Ti (P6/mmm) was studied in r2SCAN, where its ρλ perpendicular to the c-axis equals 18.59 10⁻¹⁶ Ω m² and its ρ0λ along c equals 21.33 10⁻¹⁶ Ω m². Na4BaAs2 (R-3m) was studied in r2SCAN+rVV10 with independent particles and r2SCAN+rVV10's gap, where absorption reaches 1 per μm (remark: by direct transitions alone, 0.06 eV above the indirect gap), where its absorption onset (α = 1 μm⁻¹) equals 1.20 eV. Sr2FeSbO6 (I4/m) was studied in r2SCAN+U, where its volume equals 12.5 A^3/atom. Ti3NH4 (R-3m) was studied in r2SCAN, where its ΔE vs. competing phases equals 14 meV atom⁻¹, its energy of cohesion equals 4.43 eV atom⁻¹ and its density of states at the Fermi level equals 0.29 per eV per atom. Within PBEsol, MgGeO3 (R-3c) (remark: doubtful) is found to have a hole conductivity effective mass (directional harmonic mean) of 0.898 m0. Within HSE06@PBE, a 2D sheet of MgZnCl4 is found to have a calculated direct band gap of 6.070 eV. Ba2CuGaS4 (Fddd) was studied in PBE, where its formation energy per atom equals -1.31 eV atom⁻¹. tetragonal TlInSe2 (I4/mcm) was studied in PBEsol, where its conduction-band effective mass equals 0.37 m0. ZnMn2F6 (Immm) was studied in r2SCAN+rVV10, where its maximum on-site magnetic moment equals 4.34 μB, its magnetic polarization J equals 0.00 T and its lowest energy among non-FM spin configurations, referenced to FM equals -7.2 meV per magnetic atom. LaRu2Si2 (I4/mmm) was studied in PBE, where its density of states within about 0.4 eV of the Fermi energy equals 0.475 states/eV per atom. NaCuMn2F8 (P-1) was studied in r2SCAN+U, where its formation energy per atom equals -2.66 eV atom⁻¹. RbSeBr3 (P21/m) was studied in HSE06, where its calculated direct gap Eg^dir equals 2.81 eV.